Q: What does r2SCAN+rVV10 give for amorphous Si23C49N28 (density 2.348 g/cm³) (remark: a learned potential made the glass; the alloy has partly unmixed)?
A: The pressure is -4.3 GPa.

Task: estimate the r2SCAN+rVV10 result for amorphous Si46N34C20 at 2.993 g/cm³ (remark: a learned potential made the glass).
Answer: pressure -5.0 GPa